formula  space group  experiment  theory  result
Nb<sub>2</sub>CrCo<sub>3</sub>  #166  -  r²SCAN  formation energy relative to the convex hull 83 meV/atom; cohesive energy E<sub>c</sub> 5.09 eV atom⁻¹; density of states at the Fermi energy 0.96 per eV per atom; unrenormalized Sommerfeld coefficient γ<sub>0</sub> 13.50 mJ/(mol K²); mass density 8.72 g/cm3
Y<sub>12</sub>Co<sub>6</sub>Cu  #204  -  r²SCAN  formation energy relative to the convex hull 63 meV/atom; cohesive energy E<sub>c</sub> 4.34 eV atom⁻¹; density of states at the Fermi energy 0.71 per eV per atom; unrenormalized Sommerfeld coefficient γ<sub>0</sub> 31.7 mJ/(mol K²); mass density 5.48 g/cm3
Cs<sub>6</sub>Au<sub>2</sub>I<sub>2</sub>Br  #12  -  r2SCAN+rVV10  formation energy relative to the convex hull 82 meV/atom; cohesive energy E<sub>c</sub> 2.59 eV atom⁻¹; density of states at the Fermi energy 0.05 per eV per atom; unrenormalized Sommerfeld coefficient γ<sub>0</sub> 1.2 mJ/(mol K²); mass density 4.17 g/cm3; formation enthalpy with spin-orbit coupling -1.042 eV atom⁻¹
Ni4AlSi3  R3  -  r²SCAN  formation energy relative to the convex hull 39 meV/atom; cohesive energy E<sub>c</sub> 5.02 eV atom⁻¹; density of states at the Fermi energy 0.24 per eV per atom; unrenormalized Sommerfeld coefficient γ<sub>0</sub> 4.56 mJ/(mol K²); mass density 6.39 g/cm3
Sc<sub>4</sub>PdAg<sub>2</sub>Ga  #166  -  r²SCAN  formation energy relative to the convex hull 14 meV/atom; cohesive energy E<sub>c</sub> 4.13 eV atom⁻¹; density of states at the Fermi energy 0.74 per eV per atom; unrenormalized Sommerfeld coefficient γ<sub>0</sub> 13.92 mJ/(mol K²); mass density 6.21 g/cm3
TaVSn  Cmcm  -  r²SCAN  formation energy relative to the convex hull 79 meV/atom; cohesive energy E<sub>c</sub> 5.34 eV atom⁻¹; density of states at the Fermi energy 0.58 per eV per atom; unrenormalized Sommerfeld coefficient γ<sub>0</sub> 4.08 mJ/(mol K²); mass density 10.94 g/cm3; formation enthalpy with spin-orbit coupling -0.045 eV atom⁻¹
Co<sub>3</sub>MnN<sub>4</sub>  #121  -  r²SCAN  formation energy relative to the convex hull 106 meV/atom; cohesive energy E<sub>c</sub> 4.62 eV atom⁻¹; density of states at the Fermi energy 0.31 per eV per atom; unrenormalized Sommerfeld coefficient γ<sub>0</sub> 5.76 mJ/(mol K²); mass density 6.03 g/cm3
Y4Ag2In5  P2/m  -  r²SCAN  formation energy relative to the convex hull 71 meV/atom; cohesive energy E<sub>c</sub> 3.60 eV atom⁻¹; density of states at the Fermi energy 0.69 per eV per atom; unrenormalized Sommerfeld coefficient γ<sub>0</sub> 17.8 mJ/(mol K²); mass density 6.92 g/cm3
Cs5Hg19  I4/m  -  r²SCAN  formation energy relative to the convex hull 0.0 meV/atom; cohesive energy E<sub>c</sub> 0.76 eV atom⁻¹; density of states at the Fermi energy 0.36 per eV per atom; unrenormalized Sommerfeld coefficient γ<sub>0</sub> 20.2 mJ/(mol K²); mass density 9.26 g/cm3; formation enthalpy with spin-orbit coupling -0.251 eV atom⁻¹
Sc<sub>5</sub>Al<sub>2</sub>Bi<sub>2</sub>  #64  -  r²SCAN  formation energy relative to the convex hull 0.0 meV/atom; cohesive energy E<sub>c</sub> 4.17 eV atom⁻¹; density of states at the Fermi energy 0.57 per eV per atom; unrenormalized Sommerfeld coefficient γ<sub>0</sub> 12.06 mJ/(mol K²); mass density 5.44 g/cm3; formation enthalpy with spin-orbit coupling -0.611 eV atom⁻¹
Ba3Sn2N2  P21/m  -  r2SCAN+rVV10  formation energy relative to the convex hull 72 meV/atom; cohesive energy E<sub>c</sub> 4.06 eV atom⁻¹; density of states at the Fermi energy 0.18 per eV per atom; unrenormalized Sommerfeld coefficient γ<sub>0</sub> 2.94 mJ/(mol K²); mass density 5.62 g/cm3; formation enthalpy with spin-orbit coupling -0.751 eV atom⁻¹
Ni<sub>2</sub>SbTe  #187  -  r²SCAN  formation energy relative to the convex hull 42 meV/atom; cohesive energy E<sub>c</sub> 3.73 eV atom⁻¹; density of states at the Fermi energy 0.59 per eV per atom; unrenormalized Sommerfeld coefficient γ<sub>0</sub> 5.56 mJ/(mol K²); mass density 8.60 g/cm3; formation enthalpy with spin-orbit coupling -0.191 eV atom⁻¹
La<sub>6</sub>Ge<sub>2</sub>SiTe<sub>3</sub>  #12  -  r2SCAN+rVV10  formation energy relative to the convex hull 15 meV/atom; cohesive energy E<sub>c</sub> 5.27 eV atom⁻¹; density of states at the Fermi energy 0.09 per eV per atom; unrenormalized Sommerfeld coefficient γ<sub>0</sub> 2.6 mJ/(mol K²); mass density 5.91 g/cm3; formation enthalpy with spin-orbit coupling -1.448 eV atom⁻¹
Y<sub>2</sub>Co<sub>2</sub>Sn<sub>2</sub>C  #12  -  r²SCAN  formation energy relative to the convex hull 40 meV/atom; cohesive energy E<sub>c</sub> 5.00 eV atom⁻¹; density of states at the Fermi energy 0.53 per eV per atom; unrenormalized Sommerfeld coefficient γ<sub>0</sub> 8.75 mJ/(mol K²); mass density 6.95 g/cm3; formation enthalpy with spin-orbit coupling -0.452 eV atom⁻¹
Mg<sub>3</sub>NiAl<sub>3</sub>Si<sub>2</sub>  #189  -  r²SCAN  formation energy relative to the convex hull 51 meV/atom; cohesive energy E<sub>c</sub> 3.56 eV atom⁻¹; density of states at the Fermi energy 0.18 per eV per atom; unrenormalized Sommerfeld coefficient γ<sub>0</sub> 3.78 mJ/(mol K²); mass density 3.02 g/cm3
Ti<sub>2</sub>NbGa  #123  -  r²SCAN  formation energy relative to the convex hull 40 meV/atom; cohesive energy E<sub>c</sub> 4.98 eV atom⁻¹; density of states at the Fermi energy 1.08 per eV per atom; unrenormalized Sommerfeld coefficient γ<sub>0</sub> 10.20 mJ/(mol K²); mass density 6.54 g/cm3
Mo<sub>2</sub>GaC MAX phase  -  density 8.79 g/cm³ (theoretical density from lattice parameters)  r²SCAN  formation energy relative to the convex hull 46 meV/atom; cohesive energy E<sub>c</sub> 5.55 eV atom⁻¹; density of states at the Fermi energy 0.54 per eV per atom; unrenormalized Sommerfeld coefficient γ<sub>0</sub> 5.12 mJ/(mol K²); mass density 8.58 g/cm3
Sr<sub>2</sub>Pt<sub>4</sub>In<sub>3</sub>Sb  #115  -  r²SCAN  formation energy relative to the convex hull 48 meV/atom; cohesive energy E<sub>c</sub> 4.42 eV atom⁻¹; density of states at the Fermi energy 0.34 per eV per atom; unrenormalized Sommerfeld coefficient γ<sub>0</sub> 8.0 mJ/(mol K²); mass density 10.08 g/cm3; formation enthalpy with spin-orbit coupling -0.777 eV atom⁻¹
Sr<sub>2</sub>Pt<sub>4</sub>AuSi<sub>3</sub>  #115  -  r²SCAN  formation energy relative to the convex hull 94 meV/atom; cohesive energy E<sub>c</sub> 5.23 eV atom⁻¹; density of states at the Fermi energy 0.45 per eV per atom; unrenormalized Sommerfeld coefficient γ<sub>0</sub> 10.6 mJ/(mol K²); mass density 10.71 g/cm3; formation enthalpy with spin-orbit coupling -0.830 eV atom⁻¹
Sc<sub>3</sub>ZrCo<sub>2</sub>  #26  -  r²SCAN  formation energy relative to the convex hull 112 meV/atom; cohesive energy E<sub>c</sub> 4.66 eV atom⁻¹; density of states at the Fermi energy 0.92 per eV per atom; unrenormalized Sommerfeld coefficient γ<sub>0</sub> 13.02 mJ/(mol K²); mass density 5.22 g/cm3
YSc3  Cmcm  -  r²SCAN  formation energy relative to the convex hull 35 meV/atom; cohesive energy E<sub>c</sub> 4.02 eV atom⁻¹; density of states at the Fermi energy 0.88 per eV per atom; unrenormalized Sommerfeld coefficient γ<sub>0</sub> 8.28 mJ/(mol K²); mass density 3.44 g/cm3
Sc<sub>2</sub>NiIr  #123  -  r²SCAN  formation energy relative to the convex hull 30 meV/atom; cohesive energy E<sub>c</sub> 5.75 eV atom⁻¹; density of states at the Fermi energy 0.52 per eV per atom; unrenormalized Sommerfeld coefficient γ<sub>0</sub> 4.92 mJ/(mol K²); mass density 8.77 g/cm3; formation enthalpy with spin-orbit coupling -0.787 eV atom⁻¹
Fe2NiPt9  P4/mmm  -  r²SCAN  formation energy relative to the convex hull 13 meV/atom; cohesive energy E<sub>c</sub> 5.66 eV atom⁻¹; density of states at the Fermi energy 0.75 per eV per atom; unrenormalized Sommerfeld coefficient γ<sub>0</sub> 21.4 mJ/(mol K²); mass density 18.33 g/cm3; formation enthalpy with spin-orbit coupling -0.215 eV atom⁻¹
NbPd<sub>2</sub>Au  #59  -  r²SCAN  formation energy relative to the convex hull 15 meV/atom; cohesive energy E<sub>c</sub> 4.87 eV atom⁻¹; density of states at the Fermi energy 0.61 per eV per atom; unrenormalized Sommerfeld coefficient γ<sub>0</sub> 5.72 mJ/(mol K²); mass density 13.11 g/cm3; formation enthalpy with spin-orbit coupling -0.368 eV atom⁻¹